Computed values

* BiInCu in F-43m: r2SCAN meta-GGA ΔE<sub>hull</sub> 141 meV per atom, cohesive energy 2.77 eV per atom, electronic density of states at the Fermi level N(E<sub>F</sub>) 0.43 per eV per atom, band value of the electronic specific heat coefficient 3.06 mJ/(mol K²), ρ 9.06 g/cm3, E<sub>form</sub> (SOC) 0.103 eV per atom
* CrCo5Ir6 in Immm: r2SCAN meta-GGA ΔE<sub>hull</sub> 103 meV per atom, cohesive energy 5.81 eV per atom, electronic density of states at the Fermi level N(E<sub>F</sub>) 1.04 per eV per atom, band value of the electronic specific heat coefficient 29.5 mJ/(mol K²), ρ 16.09 g/cm3, E<sub>form</sub> (SOC) 0.006 eV per atom
* InPd<sub>5</sub>LaP<sub>2</sub> in P4/mmm: r2SCAN meta-GGA ΔE<sub>hull</sub> 20 meV per atom, cohesive energy 4.61 eV per atom, electronic density of states at the Fermi level N(E<sub>F</sub>) 0.44 per eV per atom, band value of the electronic specific heat coefficient 9.36 mJ/(mol K²), ρ 9.29 g/cm3
* CuFeHf<sub>4</sub>P<sub>2</sub> in Pm: r2SCAN meta-GGA ΔE<sub>hull</sub> 52 meV per atom, cohesive energy 5.92 eV per atom, electronic density of states at the Fermi level N(E<sub>F</sub>) 0.49 per eV per atom, band value of the electronic specific heat coefficient 9.28 mJ/(mol K²), ρ 11.32 g/cm3, E<sub>form</sub> (SOC) -0.820 eV per atom
* Fe<sub>3</sub>YSi<sub>2</sub> in P6/mmm: r2SCAN meta-GGA ΔE<sub>hull</sub> 35 meV per atom, cohesive energy 5.03 eV per atom, electronic density of states at the Fermi level N(E<sub>F</sub>) 0.20 per eV per atom, band value of the electronic specific heat coefficient 2.82 mJ/(mol K²), ρ 6.03 g/cm3
* AlAu<sub>2</sub>Pd<sub>3</sub> in Cmmm: r2SCAN meta-GGA ΔE<sub>hull</sub> 0.0 meV per atom, cohesive energy 4.26 eV per atom, electronic density of states at the Fermi level N(E<sub>F</sub>) 0.24 per eV per atom, band value of the electronic specific heat coefficient 3.42 mJ/(mol K²), ρ 13.2 g/cm3, E<sub>form</sub> (SOC) -0.469 eV per atom
* RbCl<sub>8</sub> in C2/m: r2SCAN+rVV10 ΔE<sub>hull</sub> 70 meV per atom, cohesive energy 1.88 eV per atom, electronic density of states at the Fermi level N(E<sub>F</sub>) 0.09 per eV per atom, band value of the electronic specific heat coefficient 1.89 mJ/(mol K²), ρ 2.46 g/cm3
* Zn<sub>2</sub>Sr<sub>3</sub> in P4/mbm: r2SCAN meta-GGA ΔE<sub>hull</sub> 25 meV per atom, cohesive energy 1.80 eV per atom, electronic density of states at the Fermi level N(E<sub>F</sub>) 0.92 per eV per atom, band value of the electronic specific heat coefficient 10.85 mJ/(mol K²), ρ 3.72 g/cm3